Simulation summary

formula & space group & theory & result \\
\hline
Nb$_{6}$Cd$_{3}$O$_{11}$ & P-3m1, No. 164 & r2SCAN+rVV10 & unit cell volume 257.0 Å³; number of atoms in the cell 20; volume per atom 12.85 Å³ \\
ordered In$_{0.75}$Ga$_{0.25}$As & R3m, No. 160 & PET-OMat-S (machine-learned potential) & unit cell volume (hexagonal axes, 24 atoms) 677.4 Å³; volume per atom 28.22 Å³ \\
delta-AlO$_{2}$H & Pmn2$_{1}$, No. 31 & MS2 & unit cell volume (8 atoms) 56.96 Å³ \\
Ga$_{2}$Nb$_{3}$ & P4/mbm, No. 127 & r2SCAN & unit cell volume 167.4 Å³; number of formula units Z 2 \\
Zn2Cd2Se3Te & Pm & HSE06 & unit cell volume 219.8 Å³; number of formula units Z 1 \\
Nb2Ru2CN & Imm2 & r2SCAN & unit cell volume (Z = 2) 149.7 Å³; volume per atom 12.48 Å³ \\
GaIn$_{2}$Co$_{6}$Sc$_{3}$ & C2/m, No. 12 & BEEF-vdW & unit cell volume (24 atoms) 349.9 Å³ \\
SnGa$_{2}$MgN$_{4}$ & Pmm2, No. 25 & r2SCAN & unit cell volume (8 atoms) 101.5 Å³ \\